Simulation summary

Calculations on Zr2PdAuGa4 (Amm2) with PBEsol+DMFT yield an electronic heat capacity coefficient γ of 9.360 mJ/(mol K²).
With r2SCAN+rVV10, we obtain for the cesium mercury cadmium bromide Cs3Hg2CdBr9 (P-3m1, no. 164) an energy above hull of 20 meV/atom, a cohesive energy of 2.50 eV/atom, a states at Fermi level of 0.05 per eV per atom, an unenhanced Sommerfeld coefficient of 1.6 mJ/(mol K²), a density of 5.33 g/cm³ and a formation energy with spin-orbit coupling of -1.265 eV/atom.
Calculations on the yttrium iron carbide Y2Fe17C3 (R-3m, no. 166) with DFT (r2SCAN) yield an energy above hull of 49 meV/atom, a cohesive energy of 5.07 eV/atom, a states at Fermi level of 0.52 per eV per atom, an unenhanced Sommerfeld coefficient of 26.8 mJ/(mol K²) and a density of 7.03 g/cm³.
With r2SCAN+rVV10, we obtain for the europium cadmium arsenide Eu2CdAs2 (Cmc21, no. 36) an energy above hull of 0.0 meV/atom, a cohesive energy of 3.61 eV/atom, a states at Fermi level of 0.10 per eV per atom, an unenhanced Sommerfeld coefficient of 1.15 mJ/(mol K²) and a density of 7.06 g/cm³.
Calculations on the barium bismuth oxide Ba5Bi2O10 (Cc, no. 9) with DFT (r2SCAN) yield a vibrational entropy (50 K) of 73 J/(mol K), a vibrational entropy (100 K) of 187 J/(mol K), a vibrational entropy (200 K) of 374 J/(mol K), a vibrational entropy (298 K) of 512 J/(mol K), a vibrational entropy (600 K) of 784 J/(mol K) and a vibrational entropy (1000 K) of 994 J/(mol K).
With PBEsol+DMFT, we obtain for Ni3PdTi2HfAs4 (Pm, no. 6) an electronic heat capacity coefficient γ of 6.04 mJ/(mol K²).
Calculations on RuPd4Pt15 intermetallic (P4/mmm, no. 123) with DFT (r2SCAN) yield an energy above hull of 4 meV/atom, a cohesive energy of 5.42 eV/atom, a states at Fermi level of 1.63 per eV per atom, an unenhanced Sommerfeld coefficient of 77.0 mJ/(mol K²), a density of 18.94 g/cm³ and a formation energy with spin-orbit coupling of -0.027 eV/atom.
With r2SCAN+rVV10, we obtain for BSe (R-3m, no. 166) a vibrational entropy (50 K) of 2.2 J/(mol K), a vibrational entropy (100 K) of 9.2 J/(mol K), a vibrational entropy (200 K) of 24.2 J/(mol K), a vibrational entropy (298 K) of 36.8 J/(mol K), a vibrational entropy (600 K) of 65.4 J/(mol K) and a vibrational entropy (1000 K) of 89.4 J/(mol K).
With DFT (PBEsol), we obtain for NbZrCN (P4/mmm, no. 123) a lowest optical phonon at the zone centre (negative if imaginary) of 200.2 cm⁻¹, a mean linear thermal expansion coefficient at 300 K of 6.000 10⁻⁶/K, a thermal expansion coefficient across the c axis at 300 K of 5.569 10⁻⁶/K, a thermal expansion coefficient along the c axis at 300 K of 6.863 10⁻⁶/K, a mean Grüneisen parameter at 300 K of 1.859 and a heat capacity at constant pressure at 300 K of 77.88 J/(mol K).
Calculations on ordered Sr3.5Ca0.5CoFe3O12 (Amm2, no. 38) with r2SCAN+U yield an energy above hull of 36 meV/atom, a states at Fermi level of 0.11 per eV per atom, an unenhanced Sommerfeld coefficient of 5.4 mJ/(mol K²) and a density of 5.48 g/cm³.
Calculations on amorphous Si39Bi33Pb28 oxide with r2SCAN+rVV10 (remark: a learned potential made the glass) yield a vibrational entropy at 300 K of 2.92 k_B per atom and a zero-point energy of 70.8 meV/atom.
With DFT (r2SCAN), we obtain for the strontium rhodium zinc arsenide Sr2Rh4ZnAs3 (P-4m2, no. 115) an energy above hull of 30 meV/atom, a cohesive energy of 4.35 eV/atom, a states at Fermi level of 0.53 per eV per atom, an unenhanced Sommerfeld coefficient of 12.6 mJ/(mol K²) and a density of 7.89 g/cm³.
Calculations on the lanthanum iridium palladium antimonide La2Ir3PdSb4 (P-4m2, no. 115) with DFT (r2SCAN) yield an energy above hull of 8 meV/atom, a cohesive energy of 5.18 eV/atom, a states at Fermi level of 0.60 per eV per atom, an unenhanced Sommerfeld coefficient of 14.2 mJ/(mol K²), a density of 10.85 g/cm³ and a formation energy with spin-orbit coupling of -0.810 eV/atom.
Calculations on PtAsS4 (C2/m, no. 12) with r2SCAN+rVV10 yield an isochoric heat capacity (50 K) of 27.0 J/(mol K), an isochoric heat capacity (100 K) of 71.4 J/(mol K), an isochoric heat capacity (200 K) of 119.4 J/(mol K), an isochoric heat capacity (298 K) of 134.4 J/(mol K), an isochoric heat capacity (600 K) of 145.8 J/(mol K) and an isochoric heat capacity (1000 K) of 148.2 J/(mol K).
Calculations on ordered Sr0.5Ca0.5NiAs (P-3m1, no. 164) with DFT (r2SCAN) yield an energy above hull of 11 meV/atom, a cohesive energy of 4.04 eV/atom, a states at Fermi level of 0.67 per eV per atom, an unenhanced Sommerfeld coefficient of 4.74 mJ/(mol K²) and a density of 5.36 g/cm³.
Calculations on SrNi2Sn intermetallic (Pmma, no. 51) with DFT (r2SCAN) yield an energy above hull of 119 meV/atom, a cohesive energy of 3.87 eV/atom, a states at Fermi level of 0.78 per eV per atom, an unenhanced Sommerfeld coefficient of 7.36 mJ/(mol K²), a density of 6.63 g/cm³ and a formation energy with spin-orbit coupling of -0.280 eV/atom.
With PBEsol+DMFT, we obtain for RuAl5 intermetallic (P4/mmm, no. 123) an electronic heat capacity coefficient γ of 4.122 mJ/(mol K²).
With DFT (r2SCAN), we obtain for HfNb intermetallic (P4/nmm, no. 129) an energy above hull of 53 meV/atom, a cohesive energy of 6.34 eV/atom, a states at Fermi level of 1.40 per eV per atom, an unenhanced Sommerfeld coefficient of 6.60 mJ/(mol K²), a density of 11.19 g/cm³ and a formation energy with spin-orbit coupling of 0.050 eV/atom.
Calculations on Nb10Si6C (P-31m) with DFT (r2SCAN) yield an isochoric heat capacity (50 K) of 51 J/(mol K), an isochoric heat capacity (100 K) of 178 J/(mol K), an isochoric heat capacity (200 K) of 314 J/(mol K), an isochoric heat capacity (298 K) of 366 J/(mol K), an isochoric heat capacity (600 K) of 408 J/(mol K) and an isochoric heat capacity (1000 K) of 418 J/(mol K).
Calculations on the (1 1 0) face of zirconium vanadium nitride Zr4VN4 (I4/m, no. 87) (t_film = 9.8 Å) with PBEsol+DMFT yield an electronic heat capacity coefficient γ of 18.819 mJ/(mol K²).
With DFT (r2SCAN), we obtain for CuPtLa2As2O2 (P-4m2, no. 115) an energy above hull of 25 meV/atom, a cohesive energy of 5.60 eV/atom, a states at Fermi level of 0.33 per eV per atom, an unenhanced Sommerfeld coefficient of 6.32 mJ/(mol K²), a density of 8.11 g/cm³ and a formation energy with spin-orbit coupling of -1.993 eV/atom.
With r2SCAN+U+rVV10, we obtain for the cesium molybdenum bromide Cs3Mo2Br9 (P63/mmc, no. 194) a vibrational entropy (50 K) of 146 J/(mol K), a vibrational entropy (100 K) of 314 J/(mol K), a vibrational entropy (200 K) of 528 J/(mol K), a vibrational entropy (298 K) of 662 J/(mol K), a vibrational entropy (600 K) of 902 J/(mol K) and a vibrational entropy (1000 K) of 1079 J/(mol K).
Calculations on the copper nickel gallium fluoride CuNiGaF6 (P-31c, no. 163) with r2SCAN+U yield a vibrational entropy (50 K) of 21.6 J/(mol K), a vibrational entropy (100 K) of 66.6 J/(mol K), a vibrational entropy (200 K) of 154.8 J/(mol K), a vibrational entropy (298 K) of 225.9 J/(mol K), a vibrational entropy (600 K) of 369.9 J/(mol K) and a vibrational entropy (1000 K) of 481.5 J/(mol K).
With PBEsol+DMFT, we obtain for Ta2Co intermetallic (I4/mcm, no. 140) (under biaxial strain of +1% in the (110) plane) an electronic heat capacity coefficient γ of 6.282 mJ/(mol K²).